DFT results

## Ti6Y2N in P-3m1
TM results
remark: doubtful: it includes the strain energy of another functional's geometry
E_f: -0.3 eV atom⁻¹